{"formula": "MgInMoF6", "sg": "No. 163", "xc": "r2SCAN+U", "average spin moment per Mo atom including induced moments [μ_B]": 3}
{"formula": "tiemannite (HgSe)", "case": "p-type transport", "xc": "r2SCAN with spin–orbit coupling", "remark": "The undoped crystal's own electrons and holes change the coefficient by 10 μV/K or more up to 10¹⁹ per cm³ at 300 K, up to 10²⁰ at 600 K and up to 10²⁰ at 900 K, and the second set's often at heavier doping and lower temperature too. Those values, of which some even have their sign reversed, hang on the overlap, and on giving electrons and holes the same relaxation time. r2SCAN can close a real gap. HSE06 gives these bands no gap", "maximum S²σ/τ at 300 K for abs(S) ≥ 100 μV/K [×10¹⁰ W/(m K² s)]": 5.8, "maximum S²σ/τ at 600 K for abs(S) ≥ 100 μV/K [×10¹⁰ W/(m K² s)]": 29}
{"formula": "meyerhofferite (CaB3O3(OH)5·H2O)", "xc": "r2SCAN+rVV10", "ΔHf [eV atom⁻¹]": -1.95}
{"formula": "Ba2Co(OH)6", "sg": "P21/c", "xc": "r2SCAN+U shifted to the HSE06 gap", "long-wavelength refractive index": 1.73, "electronic dielectric constant": 3.00, "real refractive index (589 nm)": 1.75, "long-wavelength birefringence": 0.008, "birefringence at a wavelength of 589 nm": 0.008, "Abbe coefficient": 51}